Simulation summary

DFT-r2SCAN run on Sc2NiGe (space group P21/m, #11) finished: formation energy = -0.74 eV/atom
DFT-r2SCAN run on Y8Ge3PSe4 (space group R-3m, #166) finished: bulk modulus = 75 GPa
DFT-HSE06 run on IrPtRu2Ni4Si4 (space group I4mm, #107) (remark: doubtful) finished: shear modulus (Hill average) = 90.58 GPa, Young's modulus (Hill average) = 241.7 GPa, Poisson's ratio (Hill average) = 0.334, longitudinal speed of sound in a polycrystal = 5.857 km/s, transverse speed of sound in a polycrystal = 2.924 km/s, elastic Debye temperature = 423.9 K
r2SCAN+rVV10 run on HfS3 (space group P21/m, #11), NM calculation finished: volume = 20.4 Å³/atom